Computed values

- LuScCm₂O₆ (C2/m, no. 12): r²SCAN crystallographic density Dx 10.26 g/cm^3, E_compound − E_competing phases 69 meV/atom, cohesive energy 6.92 eV per atom
- RuC₃O₃Br₂ (C2/m, no. 12): r2SCAN+rVV10 crystallographic density Dx 3.37 g/cm^3, E_compound − E_competing phases 47 meV/atom, cohesive energy 5.36 eV per atom
- Pt₂BeGa₂Si (P4̄m2, no. 115): r²SCAN crystallographic density Dx 9.90 g/cm^3, density of states at the Fermi energy 0.343 per eV per atom
- L12 CoPt₃: r²SCAN crystallographic density Dx 18.44 g/cm^3, cohesive energy 5.58 eV per atom, density of states at the Fermi energy 0.79 per eV per atom
- LiCrTcO₄ (Pc, no. 7): r2SCAN+U crystallographic density Dx 5.09 g/cm^3
- Ti₇Cl₁₆ (Pnnm, no. 58): r2SCAN+rVV10 crystallographic density Dx 3.13 g/cm^3, E_compound − E_competing phases 7 meV/atom, cohesive energy 4.33 eV per atom [experimental value: density 2.96 g/cm³ (orthorhombic, single crystal)]
- WSi (P2₁3, no. 198): r²SCAN crystallographic density Dx 12.26 g/cm^3, E_compound − E_competing phases 75 meV/atom, cohesive energy 6.48 eV per atom, density of states at the Fermi energy 0.52 per eV per atom
- FeCo₇H (F4̄3m, no. 216): r²SCAN crystallographic density Dx 8.67 g/cm^3, E_compound − E_competing phases 73 meV/atom, cohesive energy 4.43 eV per atom, density of states at the Fermi energy 0.52 per eV per atom
- SrAl₂As₂ (R3̄m, no. 166): r²SCAN crystallographic density Dx 3.90 g/cm^3, E_compound − E_competing phases 48 meV/atom, cohesive energy 3.76 eV per atom
- SbSiTe3 (R-3): r2SCAN+D4 crystallographic density Dx 5.40 g/cm^3, E_compound − E_competing phases -34 meV/atom
- MnNiAs (Pnma): GGA-PBE crystallographic density Dx 7.82 g/cm^3, cohesive energy 4.12 eV per atom, density of states at the Fermi energy 0.59 per eV per atom
- Co₃H (P6₃/mmc, no. 194): r²SCAN crystallographic density Dx 8.73 g/cm^3, cohesive energy 4.08 eV per atom, density of states at the Fermi energy 0.56 per eV per atom
- Ce₂Co₂In (P4/mbm, no. 127), spin-restricted: r²SCAN crystallographic density Dx 8.79 g/cm^3, cohesive energy 4.15 eV per atom, density of states at the Fermi energy 1.14 per eV per atom
- Rb₂NaOsO₆ (P4mm, no. 99): r²SCAN crystallographic density Dx 4.89 g/cm^3, E_compound − E_competing phases 131 meV/atom, cohesive energy 4.10 eV per atom
- CsNa2Ag3P2 (R-3m): r²SCAN crystallographic density Dx 4.75 g/cm^3, E_compound − E_competing phases 19 meV/atom, cohesive energy 2.64 eV per atom
- LaPtGe (I4₁md, no. 109): r²SCAN crystallographic density Dx 9.76 g/cm^3, E_compound − E_competing phases -69 meV/atom, cohesive energy 5.70 eV per atom, density of states at the Fermi energy 0.57 per eV per atom
- Na₅InO₄ (Pmmn, no. 59): r²SCAN crystallographic density Dx 3.21 g/cm^3, E_compound − E_competing phases 6 meV/atom, cohesive energy 3.48 eV per atom
- Co₃O(HPO₄)(PO₄)(OH) (P1, no. 1): r2SCAN+U crystallographic density Dx 3.92 g/cm^3
- ZnAl₂Te₄ (I4̄2m, no. 121): r²SCAN crystallographic density Dx 4.84 g/cm^3, E_compound − E_competing phases 7 meV/atom, cohesive energy 3.11 eV per atom [experimental value: ZnAl2Te4 (defect chalcopyrite, I-4): density 4.95 g/cm³ (structure uncertain)]
- Rb₂Ba₂O₃ (C2/m, no. 12): r2SCAN+rVV10 crystallographic density Dx 4.64 g/cm^3, E_compound − E_competing phases 45 meV/atom, cohesive energy 4.15 eV per atom
- TiSi (Cmmm, no. 65): r²SCAN crystallographic density Dx 4.39 g/cm^3, E_compound − E_competing phases 267 meV/atom, cohesive energy 5.20 eV per atom, density of states at the Fermi energy 0.52 per eV per atom [experimental value: TiSi (FeB type, Pnma): density 4.34 g/cm³]
- LiBe₂AlS₄ (Pc, no. 7): GGA-PBE crystallographic density Dx 2.20 g/cm^3, E_compound − E_competing phases 36 meV/atom, cohesive energy 4.24 eV per atom
- LiRuGa₂ (Fm3̄m, no. 225): r²SCAN crystallographic density Dx 7.61 g/cm^3, cohesive energy 3.74 eV per atom, density of states at the Fermi energy 0.39 per eV per atom
- LiTlO₂ (P3m1, no. 156): r²SCAN crystallographic density Dx 7.84 g/cm^3, cohesive energy 3.58 eV per atom
- Ag₃Co(CN)₆ (P3̄1m, no. 162): r²SCAN crystallographic density Dx 3.14 g/cm^3, E_compound − E_competing phases 370 meV/atom, cohesive energy 5.12 eV per atom
- NaAu₂Al (P6₃/mmc, no. 194): r2SCAN+rVV10 crystallographic density Dx 9.82 g/cm^3, E_compound − E_competing phases 61 meV/atom, cohesive energy 3.43 eV per atom, density of states at the Fermi energy 0.38 per eV per atom
- Rb₃FeO₃ (C2/m, no. 12): r²SCAN crystallographic density Dx 4.27 g/cm^3, E_compound − E_competing phases 1 meV/atom, cohesive energy 3.77 eV per atom
- Co₄O(PO₄)₂Cl (Cc, no. 9): r2SCAN+U crystallographic density Dx 3.97 g/cm^3, E_compound − E_competing phases 35 meV/atom
- HgF₂ (Pnma, no. 62): GGA-PBE crystallographic density Dx 8.91 g/cm^3, E_compound − E_competing phases 40 meV/atom, cohesive energy 2.20 eV per atom [experimental value: HgF2 (Fm-3m): cohesive energy 2.25 eV per atom (heats of formation)]
- MgCdSn (F-43m): r2SCANh crystallographic density Dx 5.48 g/cm^3
- HfMnAs₂ (P6₃mc, no. 186): r²SCAN crystallographic density Dx 8.17 g/cm^3, E_compound − E_competing phases 49 meV/atom, cohesive energy 4.62 eV per atom, density of states at the Fermi energy 0.18 per eV per atom
- CsCrO₂ (C2/m, no. 12): r2SCAN+U crystallographic density Dx 3.93 g/cm^3